Computed values

Compound, Space group, Functional, Result
Ca2IP, R-3m, r2SCAN+rVV10, mean Bader effective charge QB of Ca 1.45 e; mean Bader effective charge QB of P -2.05 e; mean Bader effective charge QB of I -0.85 e
Mn4SnTi, F-43m, r2SCAN, mean Bader effective charge QB of Ti 1.25 e; mean Bader effective charge QB of Mn -0.22 e; mean Bader effective charge QB of Sn -0.37 e
Ba2Ga6IrNi, R-3m, r2SCAN, mean Bader effective charge QB of Ba 1.18 e; mean Bader effective charge QB of Ni -0.61 e; mean Bader effective charge QB of Ir -1.38 e; mean Bader effective charge QB of Ga -0.06 e
Al3La2Li, R-3m, r2SCAN, mean Bader effective charge QB of Li 0.83 e; mean Bader effective charge QB of La 0.99 e; mean Bader effective charge QB of Al -0.93 e
carbon (C), P63/mmc, r2SCAN+rVV10, mean Bader effective charge QB of C 0.00 e
CaMg2Sr8, C2/m, r2SCAN, mean Bader effective charge QB of Sr 0.75 e; mean Bader effective charge QB of Ca -1.41 e; mean Bader effective charge QB of Mg -2.29 e
Br2IPbRb, P4/mbm, r2SCAN+rVV10, mean Bader effective charge QB of Rb 0.88 e; mean Bader effective charge QB of Pb 1.14 e; mean Bader effective charge QB of I -0.64 e; mean Bader effective charge QB of Br -0.69 e
double perovskite CoIrLa2O6, -, r2SCAN+U, mean Bader effective charge QB of La 2.16 e; mean Bader effective charge QB of Co 1.41 e; mean Bader effective charge QB of Ir 1.67 e; mean Bader effective charge QB of O -1.23 e
C3Nb2S3Zr4, C2/c, r2SCAN, mean Bader effective charge QB of Zr 1.81 e; mean Bader effective charge QB of Nb 1.52 e; mean Bader effective charge QB of C -2.08 e; mean Bader effective charge QB of S -1.35 e
C19H15N3O2, P-1, r2SCAN+rVV10, mean Bader effective charge QB of C 0.28 e; mean Bader effective charge QB of H 0.06 e; mean Bader effective charge QB of O -1.16 e; mean Bader effective charge QB of N -1.27 e
Cd3Cl7Rb, C2/m, r2SCAN+rVV10, mean Bader effective charge QB of Rb 0.87 e; mean Bader effective charge QB of Cd 1.22 e; mean Bader effective charge QB of Cl -0.65 e
C10H11BrO2, P21, r2SCAN+rVV10, mean Bader effective charge QB of C 0.19 e; mean Bader effective charge QB of H 0.05 e; mean Bader effective charge QB of O -1.18 e; mean Bader effective charge QB of Br -0.03 e
InPd6Sb, P4/mmm, r2SCAN, mean Bader effective charge QB of Pd -0.25 e; mean Bader effective charge QB of In 0.83 e; mean Bader effective charge QB of Sb 0.69 e
Hf3Co2Si3, Cmcm, r2SCAN, mean Bader effective charge QB of Hf 1.48 e; mean Bader effective charge QB of Co -0.79 e; mean Bader effective charge QB of Si -0.95 e
Gd5P12Ru19, P-62m, r2SCAN, mean Bader effective charge QB of Gd 1.62 e; mean Bader effective charge QB of Ru -0.17 e; mean Bader effective charge QB of P -0.41 e
Au2MgPd2, C2/m, r2SCAN, mean Bader effective charge QB of Mg 1.63 e; mean Bader effective charge QB of Pd -0.32 e; mean Bader effective charge QB of Au -0.50 e
K2SeBr6, Fm-3m, r2SCAN+rVV10, mean Bader effective charge QB of K 0.88 e; mean Bader effective charge QB of Se 0.87 e; mean Bader effective charge QB of Br -0.44 e
C15H16ClCuN3O2, P-1, r2SCAN+rVV10, mean Bader effective charge QB of N -0.98 e; mean Bader effective charge QB of H 0.10 e; mean Bader effective charge QB of Cu 1.12 e; mean Bader effective charge QB of C 0.22 e; mean Bader effective charge QB of O -1.19 e; mean Bader effective charge QB of Cl -0.68 e
Al4Au3Ca2Ge2, Cmmm, r2SCAN, mean Bader effective charge QB of Ca 1.43 e; mean Bader effective charge QB of Au -2.94 e; mean Bader effective charge QB of Al 1.80 e; mean Bader effective charge QB of Ge -0.62 e
Br3IRb, Pmmn, r2SCAN+rVV10, mean Bader effective charge QB of Rb 0.87 e; mean Bader effective charge QB of I 0.47 e; mean Bader effective charge QB of Br -0.45 e
CoPdTa, Cmcm, r2SCAN, mean Bader effective charge QB of Ta 1.23 e; mean Bader effective charge QB of Co -0.64 e; mean Bader effective charge QB of Pd -0.59 e
Ga2CrPuO8, Cmmm, r2SCAN+U, mean Bader effective charge QB of Ga 2.04 e; mean Bader effective charge QB of Cr 2.11 e; mean Bader effective charge QB of Pu 2.70 e; mean Bader effective charge QB of O -1.11 e
C32H40Cl4N2Pd, P-1, r2SCAN+rVV10, mean Bader effective charge QB of N -1.00 e; mean Bader effective charge QB of H 0.07 e; mean Bader effective charge QB of Pd 0.63 e; mean Bader effective charge QB of C 0.02 e; mean Bader effective charge QB of Cl -0.57 e
Ca2Rh5Si4, Fmmm, r2SCAN, mean Bader effective charge QB of Ca 1.45 e; mean Bader effective charge QB of Rh -1.11 e; mean Bader effective charge QB of Si 0.66 e